Simulation summary

Calculations on CuMnPu2O8 (space group Cmmm, no. 65) with r2SCAN+U yield a size of the spin moment per copper atom with spin-orbit interaction included of 0.72 μB, a size of the spin moment per manganese atom with spin-orbit interaction included of 2.84 μB, a size of the spin moment per plutonium atom with spin-orbit interaction included of 2.64 μB and a total spin magnetic moment with spin-orbit coupling of 7.73 μB per formula unit.
With r²SCAN, we obtain for NbCo4Pt (space group F-43m, no. 216) a size of the spin moment per niobium atom with spin-orbit interaction included of 0.53 μB, a size of the spin moment per cobalt atom with spin-orbit interaction included of 1.88 μB and a total spin magnetic moment with spin-orbit coupling of 6.48 μB per formula unit.
Calculations on NaPaBrCl4 (space group C2/m, no. 12) with r2SCAN+rVV10 yield a size of the spin moment per protactinium atom with spin-orbit interaction included of 0.85 μB.
With r²SCAN, we obtain for LiCe2HfS5 (space group Cmc21) a size of the spin moment per cerium atom with spin-orbit interaction included of 1.04 μB and a total spin magnetic moment with spin-orbit coupling of 2.23 μB per formula unit.
Calculations on NaSrNpBr6 (space group P-31c) with r2SCAN+rVV10 yield a size of the spin moment per neptunium atom with spin-orbit interaction included of 3.64 μB and a total spin magnetic moment with spin-orbit coupling of 3.88 μB per formula unit.
With r²SCAN, we obtain for K2Pd2NpS4 (space group C2/m, no. 12) a size of the spin moment per neptunium atom with spin-orbit interaction included of 2.83 μB.
With r2SCAN+rVV10, we obtain for UO2Br (space group Cmcm, no. 63) a size of the spin moment per uranium atom with spin-orbit interaction included of 0.79 μB.
Calculations on InNpVCl6 (space group P-31c, no. 163) with r2SCAN+U yield a size of the spin moment per neptunium atom with spin-orbit interaction included of 3.57 μB and a size of the spin moment per vanadium atom with spin-orbit interaction included of 2.50 μB.
With r2SCAN+rVV10, we obtain for Tl3PbU3Se8 (space group R-3m, no. 166) a size of the spin moment per uranium atom with spin-orbit interaction included of 2.09 μB and a total spin magnetic moment with spin-orbit coupling of 6.65 μB per formula unit.
With r²SCAN, we obtain for Pa2H2Te3 (space group Immm, no. 71) a size of the spin moment per protactinium atom with spin-orbit interaction included of 0.63 μB and a total spin magnetic moment with spin-orbit coupling of 1.80 μB per formula unit.
With r²SCAN, we obtain for FeIr3Al2 (space group P4/mmm, no. 123) a size of the spin moment per iron atom with spin-orbit interaction included of 3.40 μB and a total spin magnetic moment with spin-orbit coupling of 4.37 μB per formula unit.
Calculations on VCoIr6 (space group P4/mmm, no. 123) with r²SCAN yield a size of the spin moment per cobalt atom with spin-orbit interaction included of 2.10 μB.
With r2SCAN+rVV10, we obtain for CsCu2PtCl8 (space group R-3, no. 148) a size of the spin moment per copper atom with spin-orbit interaction included of 0.34 μB and a total spin magnetic moment with spin-orbit coupling of 1.00 μB per formula unit.
Calculations on RbCeSn2Br8 (space group P-1, no. 2) with r2SCAN+U yield a size of the spin moment per cerium atom with spin-orbit interaction included of 1.00 μB and a total spin magnetic moment with spin-orbit coupling of 0.99 μB per formula unit.
Calculations on Ca3Fe2Re2O12 (space group P1, no. 1) with r2SCAN+U yield a size of the spin moment per iron atom with spin-orbit interaction included of 3.52 μB.
With r2SCAN+rVV10, we obtain for Ta2VSe4S2 (space group R3m, no. 160) a size of the spin moment per tantalum atom with spin-orbit interaction included of 0.32 μB, a size of the spin moment per vanadium atom with spin-orbit interaction included of 1.12 μB and a total spin magnetic moment with spin-orbit coupling of 2.40 μB per formula unit.